First-principles data

According to r²SCAN+rVV10, I4/mcm Zr2Ni(110) on Pnnm RuP2(010) (remark: this method failed a lab check: work of separation) has a work of separation of 3.71 J/m². At the r²SCAN+rVV10 level, Be(0001)/MoB₂(011̄2) (rhombohedral MoB₂ structure) shows a work of separation of 3.09 J/m², a work of adhesion (at most twice the metal's surface energy) of 3.09 J/m², a contact angle of 57 degrees and a spacing of 1.64 Å. According to r²SCAN+rVV10, the tetragonal BaS₃(001)/monoclinic ScNbO₄(010) interface has a work of separation of 0.57 J/m², a shortest distance across of 2.60 Å and an interface dipole of 0.53 eV. According to r²SCAN+rVV10, the body-centered cubic K(111)/zircon GdVO₄(100) interface (remark: this method failed a lab check: work of separation) has a work of separation of 0.818 J/m². According to r²SCAN+rVV10, P-1 Te3SeO8(001) on P-3m1 CaMg2Sb2(0001) has a work of separation of 0.44 J/m², a shortest distance across of 2.06 Å and an interface dipole of -0.52 eV. According to r²SCAN+rVV10, the InSe(0001) [P6̄m2]/hexagonal ScAl₃C₃(0001) interface has a work of separation of 0.868 J/m² and a shortest distance across of 2.97 Å. According to r²SCAN+rVV10, Fm-3m PbTe(110) on Ia-3 Pr2O3(110) has a work of separation of 0.633 J/m², a shortest distance across of 2.20 Å and an interface dipole of 1.51 eV. According to r²SCAN+rVV10, F-43m CuCl(111)A on P-3m1 SnSe2(0001) has a work of separation of 0.52 J/m², a shortest distance across of 2.32 Å and an interface dipole of -0.64 eV. According to r²SCAN+rVV10, the tetragonal Zr₂Si(001)/tetragonal MoSi₂(001) interface has a work of separation of 4.25 J/m², a shortest distance across of 2.58 Å and a contact potential of -0.39 eV. According to r²SCAN+rVV10, P-3m1 MgCl2(0001) on P42/mnm GeO2(110) has a work of separation of 0.233 J/m², a shortest distance across of 3.05 Å and an interface dipole of -0.00231 eV. At the r²SCAN+rVV10 level, Pt(001)/BeO(112̄0) (wurtzite structure) (remark: this method failed a lab check: a work of adhesion's change between two substrates) shows a work of separation of 0.810 J/m², a work of adhesion (at most twice the metal's surface energy) of 0.812 J/m² and a contact angle of 132 degrees. According to r²SCAN+rVV10, Fm-3m Ag(100) on I-4 Cu2ZnSnSe4(100) (remark: this method failed a lab check: work of separation) has a work of separation of 1.21 J/m². At the r²SCAN+rVV10 level, the rhombohedral SbI₃(0001)/monoclinic LuNbO₄(221̄) interface shows a work of separation of 0.48 J/m², a shortest distance across of 1.95 Å and an interface dipole of 0.21 eV. At the r²SCAN+rVV10 level, P-3m1 La2O3(0001) on R-3m GaGeTe(0001) shows a work of separation of 0.398 J/m², a shortest distance across of 3.57 Å and an interface dipole of 0.147 eV. At the r²SCAN+rVV10 level, the rhombohedral PdCoO₂(0001)/hexagonal Pr(0001) interface shows a work of separation of 5.26 J/m², a shortest distance across of 2.28 Å and a contact potential of 4.52 eV. According to r²SCAN+rVV10, Pbcn MgTe2O5(010) on P-3m1 Pd3P2S8(0001) has a work of separation of 0.13 J/m², a shortest distance across of 2.80 Å and an interface dipole of 0.92 eV. According to r²SCAN+rVV10, the tetragonal CuInS₂(101)/cubic Ge(110) interface, coincidence cell 2 has a work of separation of 1.16 J/m², a shortest distance across of 2.31 Å and an interface dipole of 0.382 eV. At the r²SCAN+rVV10 level, the cubic SrTiO₃(100)/B1 KF(100) interface shows a work of separation of 1.66 J/m², a shortest distance across of 2.12 Å and an interface dipole of 2.51 eV. At the r²SCAN+rVV10 level, the tetragonal Rb₂HgO₂(110)/hexagonal CdSe(101̄0) interface shows a work of separation of 0.510 J/m², a shortest distance across of 2.25 Å and an interface dipole of -2.01 eV. According to r²SCAN+rVV10, the orthorhombic GeAsSe(001)/tetragonal WO₃(001) interface has a work of separation of 0.24 J/m², a shortest distance across of 2.90 Å and an interface dipole of -0.64 eV. At the r²SCAN+rVV10 level, the cubic TiN(100)/rhombohedral GeSb₂Te₄(0001) interface (remark: this method failed a lab check: work of separation) shows a work of separation of 0.611 J/m². At the r²SCAN+rVV10 level, C2/m NbSb2(10-1) on P63/mmc Cr2AlC(0001) shows a work of separation of 2.76 J/m², a shortest distance across of 2.47 Å and a contact potential of 0.185 eV. At the r²SCAN+rVV10 level, the cubic K₂SiF₆(111)/cubic RbF(100) interface shows a work of separation of 0.305 J/m², a shortest distance across of 2.67 Å and an interface dipole of 0.348 eV. At the r²SCAN+rVV10 level, the hexagonal TaSi₂(101̄1)/cubic GaN(110) interface (remark: this method failed a lab check: work of separation) shows a work of separation of 2.54 J/m². According to r²SCAN+rVV10, the monoclinic ScNbO₄(010)/tetragonal RuIn₃(001) interface has a work of separation of 0.69 J/m², a shortest distance across of 2.28 Å and an interface dipole of -0.41 eV. According to r²SCAN+rVV10, the rhombohedral InSe(0001)/trigonal MgBr₂(0001) interface has a work of separation of 0.22 J/m², a shortest distance across of 3.89 Å and an interface dipole of 0.09 eV. At the r²SCAN+rVV10 level, Pt(111) on V-ended VB2(0001) (aluminium diboride structure) (remark: this method failed its lab check) shows a work of separation of 5.79 J/m², a work of adhesion (at most twice the metal's surface energy) of 4.20 J/m² and a contact angle of 0 degrees. At the r²SCAN+rVV10 level, the tetragonal AlInP₂(112) [zincblende (110)]/trigonal SrZn₂As₂(101̄1) interface shows a work of separation of 0.671 J/m², a shortest distance across of 2.36 Å and an interface dipole of 1.11 eV. According to r²SCAN+rVV10, the tetragonal YPO₄(100)/tetragonal TlInTe₂(110) interface has a work of separation of 0.408 J/m², a shortest distance across of 2.70 Å and an interface dipole of 0.129 eV. According to r²SCAN+rVV10, the tetragonal TiAlN₂(001) [rock salt (100)]/cubic NaF(100) interface (remark: this method failed a lab check: work of separation) has a work of separation of 0.388 J/m². According to r²SCAN+rVV10, the orthorhombic Ag₃Sn(100)/2H delafossite AgAlO₂(112̄0) interface (remark: this method failed a lab check: work of separation) has a work of separation of 0.979 J/m². At the r²SCAN+rVV10 level, the orthorhombic InGaN₂(010) [wurtzite (10-10)]/monoclinic BiO₂(100) interface shows a work of separation of 0.958 J/m², a shortest distance across of 2.17 Å and an interface dipole of 0.588 eV.